Calculated properties

Task: estimate the r2SCAN with spin–orbit coupling result for holes in Ag1 As1 Cu2 S4 (space group I-42m, tetragonal) (remark: The undoped crystal's own electrons and holes change the coefficient by 10 μV/K or more up to 10¹⁹ per cm³ at 600 K and up to 10²⁰ at 900 K, and the second set's often at heavier doping and lower temperature too. Those values hang on the gap, and on giving electrons and holes the same relaxation time. r2SCAN usually makes a gap too narrow. HSE06 gives these bands a gap of 1.21 eV).
Answer: Seebeck coefficient S at T = 600 K and doping concentration 1e+18 cm⁻³ 191 uV/K, Seebeck coefficient S at T = 600 K and doping concentration 1e+19 cm⁻³ 455 uV/K, Seebeck coefficient S at T = 600 K and doping concentration 1e+20 cm⁻³ 284 uV/K and Seebeck coefficient S at T = 600 K and doping concentration 1e+21 cm⁻³ 134 uV/K

Task: estimate the LDA result for Co1 Ir1 Re6 (space group P4/mmm, tetragonal).
Answer: density of electronic states g(E) within roughly 0.2 eV on either side of the Fermi level 0.810 states/eV per atom

Task: estimate the HSE06 with spin–orbit coupling result for electrons in 1:2 ordered perovskite barium magnesium tantalate.
Answer: peak relaxation-time-normalized power factor at 300 K 11 ×10¹⁰ W/(m K² s), peak relaxation-time-normalized power factor at 600 K 34 ×10¹⁰ W/(m K² s) and peak relaxation-time-normalized power factor at 900 K 55 ×10¹⁰ W/(m K² s)

Task: estimate the DD-r2SCANH result for Ga1 S9 Sb1 Tb4 (space group Aea2, orthorhombic) (structure relaxed at the r²SCAN level) (remark: 4f levels left out).
Answer: calculated E_g^dir 3.43 eV
When it is measured, the band gap is 2.44 eV (orthorhombic).

Task: estimate the r2SCAN result for a substitutional nitrogen impurity at the oxygen site adjacent to a substitutional silicon impurity at the zirconium site (NO–SiZr) in m-zirconia.
Answer: (3+/2+) triple donor level above the valence band 1.32 eV and (2+/1-) transition level above the valence band 1.49 eV

Task: estimate the r2SCAN+rVV10 shifted to the HSE06 gap result for CsAu3Te2 (space group P-3m1).
Answer: calculated blueshift of the absorption onset from the bandgap 0.24 eV, E_onset (direct absorption, α = 10/μm) 2.87 eV, α at 589 nm (direct transitions only) 0.00 per μm and limiting efficiency of a 0.5-micrometre-thick solar cell based on the direct absorption spectrum 7.8 %

Task: estimate the HSE06 with spin–orbit coupling result for electrons in As1 Ca1 Zn1 (space group C2/m, monoclinic).
Answer: Seebeck coefficient S at T = 900 K and doping concentration 1e+18 cm⁻³ -324 uV/K, Seebeck coefficient S at T = 900 K and doping concentration 1e+19 cm⁻³ -440 uV/K, Seebeck coefficient S at T = 900 K and doping concentration 1e+20 cm⁻³ -269 uV/K and Seebeck coefficient S at T = 900 K and doping concentration 1e+21 cm⁻³ -149 uV/K

Task: estimate the r2SCAN result for LiZnInCl6 (space group P-31c).
Answer: energy above the hull (EAH) 31 meV per atom, E_coh 2.98 eV/atom and density 3.30 g/cm³